Calculated properties

palladium monosilicide [P2₁3] | GGA-PBE | unit cell volume (8 atoms) 116.3 Å³ | volume per atom 14.54 Å³
CoPd [P4/mmm] | r2SCAN meta-GGA | unit cell volume 26.24 Å³ | number of atoms in the cell 2